We ran HSE06+D3 on rhombohedral molybdenum diselenide (space group R3m) and found that its cell volume V (hexagonal axes) is 169.4 Å³ and its number of atoms in the cell is 9. We ran r2SCAN on orthorhombic Sc₂Si₃ (space group Fdd2) and found that its unit cell volume is 660.4 Å³, its number of atoms in the cell is 40 and its volume per atom is 16.51 Å³. When Ca5(PO4)3F (space group P63/m) is calculated with r2SCAN+D4, the volume of the conventional unit cell is 516.6 Å³, the number of atoms in the cell is 42 and the volume per atom is 12.30 Å³. When trigonal In₃Mg₅ (space group P3m1) is calculated with PBEsol, the unit-cell volume (Z = 1) is 185.4 Å³ and the volume per atom is 23.18 Å³.